Computed values

Sc2MoRu3 (#65); r2SCAN; interband part of Im ε(ω) at a photon energy of 3 eV 24; interband part of Im ε(ω) at a photon energy of 5 eV 14